Formula & Symmetry & Case & Functional & Remark & Result \\
\hline
C$_{10}$H$_8$N$_2$S & P$\bar{1}$ & P = 4.5 GPa & rVV10 & - & lowest Γ-point phonon frequency excluding acoustic modes (imaginary reported as negative) 80.92 cm-1 \\
lithium aluminium oxide (LiAlO$_2$) & I$\bar{4}$2d & - & HISS & - & lowest Γ-point phonon frequency excluding acoustic modes (imaginary reported as negative) 311.8 cm-1 \\
Cd$_2$Be$_4$S$_5$Se & R3m & - & PBEsol & - & lowest Γ-point phonon frequency excluding acoustic modes (imaginary reported as negative) 35.11 cm-1; direction-averaged optical dielectric constant 5.970; isotropically averaged refractive index n(λ → ∞) 2.443 \\
CoPdPt2N & P4/mmm & on the lattice of CoPdNi2N & PBEsol & - & lowest Γ-point phonon frequency excluding acoustic modes (imaginary reported as negative) -235.9 cm-1 \\
Au$_2$AgZn & P4/mmm & P = 12 GPa & BLYP & doubtful: it relaxed to a cell whose proportions differ from the given one's by over 8% & lowest Γ-point phonon frequency excluding acoustic modes (imaginary reported as negative) 80.93 cm-1 \\
La2InGa & P4/mmm & - & PBEsol & - & lowest Γ-point phonon frequency excluding acoustic modes (imaginary reported as negative) 76.38 cm-1 \\
YCuS2 & P3m1 & on the lattice of YCuSe2 & PBEsol & - & lowest Γ-point phonon frequency excluding acoustic modes (imaginary reported as negative) 42.69 cm-1 \\
Pt2Te2ClF3 & P1 & - & rVV10 & - & lowest Γ-point phonon frequency excluding acoustic modes (imaginary reported as negative) 61.79 cm-1 \\
RbCl$_2$F & P4/mmm & [100] axis strained uniaxially by +0.5% & HSE06 & - & lowest Γ-point phonon frequency excluding acoustic modes (imaginary reported as negative) 57.82 cm-1 \\
CuInSn & P4/nmm & - & PBEsol & - & lowest Γ-point phonon frequency excluding acoustic modes (imaginary reported as negative) 64.75 cm-1; basal-plane ρ$_e$-ph at room temperature 9.179 μΩ-cm; ρ$_{ph}$(300 K) along c 10.35 μΩ-cm; electron-phonon mass enhancement parameter λ 0.444; 300 K electron mean free path 11.65 nm \\
HfRuFeAl & F-43m & - & PBEsol & - & lowest Γ-point phonon frequency excluding acoustic modes (imaginary reported as negative) 195.6 cm-1 \\
CdHgZn$_2$Se$_4$ & Cm & [100] axis strained uniaxially by -2% & HSE06 & - & lowest Γ-point phonon frequency excluding acoustic modes (imaginary reported as negative) 28.40 cm-1 \\
CaFe$_2$Si$_2$ & I4/mmm & [100] axis strained uniaxially by -1% & PET-OMat-S (machine-learned potential) & - & lowest Γ-point phonon frequency excluding acoustic modes (imaginary reported as negative) 188.2 cm-1 \\
KLuO2 & P63/mmc & +4.5% shear strain between [1-100] and [11-20] & MACE-MPA-0 (machine-learned potential) & - & lowest Γ-point phonon frequency excluding acoustic modes (imaginary reported as negative) 37.96 cm-1 \\
YNiB2 & Amm2 & - & HISS & - & lowest Γ-point phonon frequency excluding acoustic modes (imaginary reported as negative) 146.9 cm-1 \\
Ga$_4$P$_2$AsSb & P3m1 & [1$\bar{1}$00] axis strained uniaxially by +1% & SG4 & - & lowest Γ-point phonon frequency excluding acoustic modes (imaginary reported as negative) 37.83 cm-1 \\